Simulation summary

Bi<sub>2</sub>NiZr<sub>6</sub> in No. 189 / r²SCAN / average Bader volume of Zr: 18.8 Å^3 / average Bader volume of Ni: 22.2 Å^3 / average Bader volume of Bi: 32.2 Å^3